DFT results

| compound | case | theory | sphere-integrated magnetic moment of the topmost vanadium atoms [Bohr magnetons] |
|---|---|---|---|
| monoclinic vanadium sesquioxide | (1 0 0) facet, terminated by O over V | r2SCAN+U | 1.43 |